- a-S-Sb-Ge (33 at.% Sb and 30 at.% Ge, balance S): r2SCAN+rVV10 (remark: a learned potential made the glass) harmonic heat capacity (500 K) 0.329 J/(g K), harmonic heat capacity (600 K) 0.332 J/(g K)
- a-Te-Ge-Sb (34 at.% Ge and 15 at.% Sb, balance Te): r2SCAN+rVV10 (remark: a learned potential made the glass) harmonic heat capacity (100 K) 0.185 J/(g K), harmonic heat capacity (150 K) 0.207 J/(g K), harmonic heat capacity (200 K) 0.217 J/(g K), harmonic heat capacity (250 K) 0.222 J/(g K), harmonic heat capacity (300 K) 0.224 J/(g K), harmonic heat capacity (400 K) 0.227 J/(g K)
- Fe-Nb-Si-B amorphous alloy (16 at.% Nb, 16 at.% Si and 10 at.% B, balance Fe): DFT-r2SCAN (remark: a learned potential made the glass) harmonic heat capacity (100 K) 0.223 J/(g K), harmonic heat capacity (150 K) 0.312 J/(g K), harmonic heat capacity (200 K) 0.364 J/(g K), harmonic heat capacity (250 K) 0.395 J/(g K), harmonic heat capacity (300 K) 0.415 J/(g K), harmonic heat capacity (400 K) 0.437 J/(g K)
- a-Hf21.4La18.3O40.4N19.9: r2SCAN+rVV10 (remark: a learned potential made the glass) harmonic heat capacity (100 K) 0.134 J/(g K), harmonic heat capacity (150 K) 0.187 J/(g K), harmonic heat capacity (200 K) 0.226 J/(g K), harmonic heat capacity (250 K) 0.255 J/(g K), harmonic heat capacity (300 K) 0.274 J/(g K), harmonic heat capacity (400 K) 0.299 J/(g K)
- a-Si29.1Zr6O54.5N10.4: r2SCAN+rVV10 (remark: a learned potential made the glass) harmonic heat capacity (500 K) 0.834 J/(g K), harmonic heat capacity (600 K) 0.887 J/(g K)
- a-Bi-Nb-Ti-O (cation ratio Bi:Nb:Ti = 58:35:7): r2SCAN+rVV10 (remark: a learned potential made the glass) harmonic heat capacity (500 K) 0.349 J/(g K), harmonic heat capacity (600 K) 0.359 J/(g K)
- a-As-Se-Ge (31 at.% Se and 22 at.% Ge, balance As): r2SCAN+rVV10 (remark: a learned potential made the glass) harmonic heat capacity (100 K) 0.221 J/(g K), harmonic heat capacity (150 K) 0.269 J/(g K), harmonic heat capacity (200 K) 0.292 J/(g K), harmonic heat capacity (250 K) 0.305 J/(g K), harmonic heat capacity (300 K) 0.312 J/(g K), harmonic heat capacity (400 K) 0.319 J/(g K)
- a-Ta-Ba-Ge-O (cation ratio Ta:Ba:Ge = 76:15:9): r2SCAN+rVV10 (remark: a learned potential made the glass) harmonic heat capacity (100 K) 0.137 J/(g K), harmonic heat capacity (150 K) 0.195 J/(g K), harmonic heat capacity (200 K) 0.240 J/(g K), harmonic heat capacity (250 K) 0.274 J/(g K), harmonic heat capacity (300 K) 0.300 J/(g K), harmonic heat capacity (400 K) 0.334 J/(g K)
- a-Ti-La-O (cation ratio Ti:La = 75:25): r2SCAN+rVV10 (remark: a learned potential made the glass) harmonic heat capacity (100 K) 0.211 J/(g K), harmonic heat capacity (150 K) 0.326 J/(g K), harmonic heat capacity (200 K) 0.416 J/(g K), harmonic heat capacity (250 K) 0.484 J/(g K), harmonic heat capacity (300 K) 0.533 J/(g K), harmonic heat capacity (400 K) 0.597 J/(g K)
- a-Bi-Nb-Ta-Ti-O (cation ratio Bi:Nb:Ta:Ti = 70:14:9:7): r2SCAN+rVV10 (remark: a learned potential made the glass) harmonic heat capacity (500 K) 0.305 J/(g K), harmonic heat capacity (600 K) 0.313 J/(g K)
- amorphous Zr81Ta19 oxide: r2SCAN+rVV10 (remark: a learned potential made the glass) harmonic heat capacity (100 K) 0.159 J/(g K), harmonic heat capacity (150 K) 0.249 J/(g K), harmonic heat capacity (200 K) 0.320 J/(g K), harmonic heat capacity (250 K) 0.372 J/(g K), harmonic heat capacity (300 K) 0.410 J/(g K), harmonic heat capacity (400 K) 0.459 J/(g K)
- a-Zr-Ba-O (cation ratio Zr:Ba = 86:14): r2SCAN+rVV10 (remark: a learned potential made the glass) harmonic heat capacity (100 K) 0.178 J/(g K), harmonic heat capacity (150 K) 0.271 J/(g K), harmonic heat capacity (200 K) 0.343 J/(g K), harmonic heat capacity (250 K) 0.395 J/(g K), harmonic heat capacity (300 K) 0.432 J/(g K), harmonic heat capacity (400 K) 0.479 J/(g K)
- amorphous C66Si34 at 2.610 g/cm³: r2SCAN+rVV10 (remark: a learned potential made the glass) harmonic heat capacity (500 K) 1.06 J/(g K), harmonic heat capacity (600 K) 1.15 J/(g K)
- a-Te-Ge-Si-Sb (29 at.% Ge, 24 at.% Si and 16 at.% Sb, balance Te): r2SCAN+rVV10 (remark: a learned potential made the glass) harmonic heat capacity (500 K) 0.279 J/(g K), harmonic heat capacity (600 K) 0.282 J/(g K)
- a-Si25.9Mg10.9Ca3.6O45.8N13.7: r2SCAN+rVV10 (remark: a learned potential made the glass) harmonic heat capacity (100 K) 0.254 J/(g K), harmonic heat capacity (150 K) 0.418 J/(g K), harmonic heat capacity (200 K) 0.555 J/(g K), harmonic heat capacity (250 K) 0.667 J/(g K), harmonic heat capacity (300 K) 0.759 J/(g K), harmonic heat capacity (400 K) 0.892 J/(g K)
- Mo7B3 amorphous alloy: DFT-r2SCAN (remark: a learned potential made the glass) harmonic heat capacity (100 K) 0.156 J/(g K), harmonic heat capacity (150 K) 0.215 J/(g K), harmonic heat capacity (200 K) 0.252 J/(g K), harmonic heat capacity (250 K) 0.278 J/(g K), harmonic heat capacity (300 K) 0.296 J/(g K), harmonic heat capacity (400 K) 0.317 J/(g K)